{"formula": "Li₇TaO₆", "sg": "R3", "case": "+1.2% biaxial strain in the (0001) plane", "xc": "r2SCAN", "lowest zone-center optical phonon frequency (negative if imaginary) [cm-1]": 179.2, "one-third of the trace of the high-frequency dielectric tensor": 3.229, "directionally averaged long-wavelength refractive index": 1.797, "signed birefringence (nε − nω)": 0.028}
{"formula": "WRuCo₂", "sg": "P4/mmm", "xc": "HSE06", "lowest zone-center optical phonon frequency (negative if imaginary) [cm-1]": 132.0}